Crystal	Symmetry	Method	Result
RbCaSnCl5	C2/c	r2SCAN+rVV10	calculated least direct gap 3.77 eV; calculated band gap with spin-orbit coupling 3.68 eV
AlMnBr₅	C2/c, No. 15	HSE	calculated least direct gap 4.30 eV